Calculated properties

amorphous Al₄₀O₆₀, vanadium substituting for Al, arithmetic mean over sites by r2SCAN (remark: the same calculation in HSE06 failed its lab check; a learned potential made the glass) -> E(+2/+1) - E_VBM 0.56 eV, E(+1/0) - E_VBM 1.88 eV, acceptor ionization energy (0/-1) 3.93 eV
alpha-CN₂Sr (space group Pnma, orthorhombic), O substituting for N (O_{N}), 4c site (0.42, 0.25, 0.32) by HSE06 -> E(+1/0) - E_VBM 3.28 eV, donor ionization energy (+1/0) 1.56 eV, acceptor ionization energy (0/-1) 3.41 eV, E_CBM - E(0/-1) 1.43 eV
Mg2CdZnO4 (space group I-42m), In on Cd's site by HSE06 (remark: further charges may be stable) -> E(+1/0) - E_VBM 2.92 eV, donor ionization energy (+1/0) 0.07 eV
Ba₂FO₃Sc (space group I4mm, tetragonal), F on the O site (F_{O}), Wyckoff position 2a (0, 0, 0.48) by HSE06 -> E(+1/-1) - E_VBM 4.59 eV, E_CBM - E(+1/-1) 0.44 eV
MoTe₂ (space group P-6m2, hexagonal), Nd substituting for Mo (Nd_{Mo}), Wyckoff position 1a (0, 0, 0) by r2SCAN+rVV10 with HSE06 band edges (remark: further charges may be stable; 4f levels left out) -> E(+1/0) - E_VBM 0.16 eV, donor ionization energy (+1/0) 1.12 eV, acceptor ionization energy (0/-1) 0.46 eV, E_CBM - E(0/-1) 0.82 eV
HfS₃Sn (space group Pnma, orthorhombic), Hf on the Sn site (Hf_{Sn}) by HSE06 -> E(+2/+1) - E_VBM 1.25 eV, E_CBM - E(+2/+1) 0.42 eV
CN₄Si₂ (space group Aea2, orthorhombic), Ge substituting for C (Ge_{C}) by DD-RSH-CAM -> E(-1/-2) - E_VBM 5.04 eV, E_CBM - E(-1/-2) 2.42 eV
SrMg2S3 (space group P-3m1), Mg on Sr's site by HSE06 -> E(+2/0) - E_VBM 0.34 eV, E_CBM - E(+2/0) 3.20 eV
O₄SnTi (space group I4₁md, tetragonal), O monovacancy (V_{O}), Wyckoff 8b, (x, y, z) = (0, 0.2, 0.24) by HSE06 (remark: further charges may be stable) -> E(+2/0) - E_VBM 2.74 eV, E_CBM - E(+2/0) 0.70 eV
Ag₂AlBS₄ (space group I-4, tetragonal), Ag monovacancy (V_{Ag}), 2c site (0, 0.5, 0.25) by DD-RSH-CAM -> acceptor ionization energy (0/-1) 0.18 eV, E_CBM - E(0/-1) 3.53 eV
AlN, defect pair of Sc substituting for Al and a N monovacancy (Sc_{Al}–V_{N}) by HSE06 -> acceptor ionization energy (0/-1) 4.24 eV, E_CBM - E(0/-1) 1.36 eV, E(-1/-2) - E_VBM 5.12 eV, E_CBM - E(-1/-2) 0.48 eV
stannite CdCu₂SiTe₄ (space group I-42m, tetragonal), Cu on the Cd site (Cu_{Cd}) by HSE06 -> acceptor ionization energy (0/-1) 0.04 eV, E_CBM - E(0/-1) 1.25 eV
GaLa₃Se₇Zn (space group P6₃, hexagonal), N substituting for Se (N_{Se}), 2b site (1/3, 2/3, 0.21) by DD-RSH-CAM (remark: further charges may be stable) -> E(+2/-1) - E_VBM 0.12 eV, E_CBM - E(+2/-1) 2.57 eV
BFMg₂O₃ (space group Pnma, orthorhombic), O monovacancy (V_{O}), 4c site (0.03, 0.25, 0.86) by DD-RSH-CAM (remark: further charges may be stable) -> E(+2/+1) - E_VBM 4.79 eV, E_CBM - E(+2/+1) 4.48 eV, E(+1/0) - E_VBM 5.31 eV, donor ionization energy (+1/0) 3.96 eV, E(0/-2) - E_VBM 8.25 eV, E_CBM - E(0/-2) 1.03 eV
high-temperature clinoenstatite (MgO₃Si), Si on the Mg site (Si_{Mg}), on the 4e position, fractional coordinates 0, 0.1, 0.25 by r2SCAN with HSE06 band edges (remark: further charges may be stable) -> E(+2/+1) - E_VBM 4.52 eV, E_CBM - E(+2/+1) 2.06 eV, E(+1/0) - E_VBM 4.64 eV, donor ionization energy (+1/0) 1.94 eV
Hf₂N₂O (space group P1, triclinic), O monovacancy (V_{O}), Wyckoff position 1a (0.56, 0.03, 0.78) by r2SCAN with HSE06 band edges (remark: further charges may be stable) -> E(+2/+1) - E_VBM 1.63 eV, E_CBM - E(+2/+1) 1.52 eV, E(+1/0) - E_VBM 2.12 eV, donor ionization energy (+1/0) 1.04 eV
wurtzite-stannite Cu₂MgSe₄Si, Se monovacancy (V_{Se}), Wyckoff position 2a (0, 0.35, 0.89) by DD-RSH-CAM (remark: further charges may be stable) -> E(+2/+1) - E_VBM 0.60 eV, E_CBM - E(+2/+1) 2.31 eV, E(+1/0) - E_VBM 0.77 eV, donor ionization energy (+1/0) 2.15 eV
CdZnSe2 (space group R3m), interstitial Se by r2SCAN+rVV10 with HSE06 band edges -> E(+1/0) - E_VBM 0.23 eV, donor ionization energy (+1/0) 1.50 eV
O₅V₂ (space group C2/m, monoclinic), interstitial O (Oᵢ) by HSE06 -> E(+4/+2) - E_VBM 0.91 eV, E_CBM - E(+4/+2) 2.23 eV, E(+2/0) - E_VBM 1.95 eV, E_CBM - E(+2/0) 1.19 eV, E(0/-2) - E_VBM 2.97 eV, E_CBM - E(0/-2) 0.17 eV
BRbSe₃ (space group P2₁/c, monoclinic), P substituting for Se (P_{Se}), on the 4e position, fractional coordinates 0.44, 0.68, 0.68 by HSE06 -> E(+1/0) - E_VBM 0.68 eV, donor ionization energy (+1/0) 1.82 eV, acceptor ionization energy (0/-1) 0.94 eV, E_CBM - E(0/-1) 1.56 eV
CuHg₂InS₄ (space group Pmn2₁, orthorhombic), In on the Hg site (In_{Hg}) by HSE06 -> E(+1/0) - E_VBM 0.72 eV, donor ionization energy (+1/0) 0.00 eV
amorphous Ta₂₈.₅₇O₇₁.₄₃, interstitial Au (Auᵢ), arithmetic mean over sites by HSE06 (remark: this method failed its lab check; a learned potential made the glass) -> acceptor ionization energy (0/-1) 3.16 eV, E_CBM - E(0/-1) 1.72 eV, E(+3/+1) - E_VBM 1.63 eV, E_CBM - E(+3/+1) 3.25 eV, E(+1/-1) - E_VBM 3.63 eV, E_CBM - E(+1/-1) 1.25 eV
GaLu₅S₉ (space group P-1, triclinic), interstitial H (Hᵢ) by r2SCAN with HSE06 band edges -> E(+1/-1) - E_VBM 2.02 eV, E_CBM - E(+1/-1) 0.74 eV
monoclinic ZrO2 (space group P21/c), Ga on Zr's site next to Ti on Zr's site by r2SCAN (remark: the host may rearrange around Ga_Zr–Ti_Zr(+1); a level of Ga_Zr–Ti_Zr may be missing) -> E(+1/0) - E_VBM -0.09 eV
Ruddlesden-Popper Ca₃O₇Ti₂, interstitial H (Hᵢ) by DD-RSH-CAM -> E(+1/-1) - E_VBM 4.64 eV, E_CBM - E(+1/-1) 0.65 eV
AlCuHg₂Se₄ (space group I-4, tetragonal), Cu monovacancy (V_{Cu}) by r2SCAN+rVV10 with HSE06 band edges -> acceptor ionization energy (0/-1) 0.02 eV, E_CBM - E(0/-1) 0.85 eV
GeMg₂P₄Sn (space group I-4, tetragonal), Ge monovacancy (V_{Ge}) by r2SCAN with HSE06 band edges -> E(+2/+1) - E_VBM 0.44 eV, E_CBM - E(+2/+1) 1.83 eV, E(+1/0) - E_VBM 0.54 eV, donor ionization energy (+1/0) 1.74 eV, E(0/-2) - E_VBM 1.79 eV, E_CBM - E(0/-2) 0.48 eV
AsFSrZn (space group P4/nmm, tetragonal), F on the As site (F_{As}) by HSE06 (remark: further charges may be stable) -> E(+2/0) - E_VBM 0.25 eV, E_CBM - E(+2/0) 1.25 eV
Mg2HgCdS4 (space group I-42m), Cd vacancy by HSE06 (remark: further charges may be stable) -> E(+4/+2) - E_VBM 0.23 eV, E_CBM - E(+4/+2) 2.36 eV, E(+2/0) - E_VBM 0.85 eV, E_CBM - E(+2/0) 1.73 eV, E(0/-2) - E_VBM 1.42 eV, E_CBM - E(0/-2) 1.17 eV
F₈Ge₃ (space group P2₁/c, monoclinic), Ge monovacancy (V_{Ge}), on the 4e position, fractional coordinates 0.37, 0.09, 0.33 by r2SCAN+rVV10 with HSE06 band edges (remark: further charges may be stable) -> E(0/-2) - E_VBM 2.11 eV, E_CBM - E(0/-2) 3.76 eV
F₆HfLi₂ (space group P-31m, trigonal), interstitial Li (Liᵢ) by r2SCAN with HSE06 band edges -> E(+1/0) - E_VBM 9.02 eV, donor ionization energy (+1/0) 0.89 eV
alpha-TeO2 (space group P41212), S on O's site by r2SCAN with HSE06 band edges (remark: further charges may be stable) -> E(+4/0) - E_VBM 1.38 eV, E_CBM - E(+4/0) 2.78 eV, E(0/-2) - E_VBM 3.25 eV, E_CBM - E(0/-2) 0.91 eV